At the PET-OMAD-S (machine-learned potential) level, KCsClI [P4/mmm] shows a cell volume V of 179.8 Å³ and a number of atoms in the cell of 4.